1. lithium tungsten indium phosphide (LiWIn26P26) (Cm): DFT (r2SCAN) total spin moment 0.00 μB per formula unit
2. SrPdTl2 (Cmcm): DFT (PBE) magnetic moment per formula unit 0.00 μB
3. Na2Zn(SeO4)2·2H2O (P-1): DFT (r2SCAN) net magnetic moment 0.00 μB per formula unit
4. intermetallic Gd3Ga2 (I4/mcm): DFT (r2SCAN) magnetic moment 0.00 μB/formula unit
5. RuOF (P2_1/c): DFT (r2SCAN) total magnetic moment 0.00 μB/formula unit
6. Ti2Mo2GeC3 (P6_3/mmc): DFT (r2SCAN) total magnetic moment per formula unit 0.00 μB
7. sodium lithium manganese oxide (Na2Li6MnO6) (P6_3cm): DFT (r2SCAN) total magnetic moment per formula unit 0.00 μB
8. MnSnBi (Fmmm): DFT (LDA) (remark: another spin order may be lower) net magnetic moment 2.98 μB per formula unit
9. intermetallic LiScTl (P6_3/mmc): DFT (r2SCAN) net moment 0.2 μB/formula unit
10. TiP3N6 (P-62c): r²SCAN+rVV10 total spin moment per formula unit 0.00 μB
11. potassium lithium selenide (KLiSe) (P4/nmm): r²SCAN+rVV10 magnetic moment per formula unit 0.00 μB
12. (NH4)2OsBr6 (I4/mmm): r²SCAN+rVV10 magnetic moment 0.00 μB per formula unit